First-principles data

[DFT-LDA] Zn3CdAs4P4 [P1]: enthalpy of formation = -0.1 eV per atom
[HSE] Sr2GaSbO6 [R-3]: enthalpy of formation = -2.3 eV per atom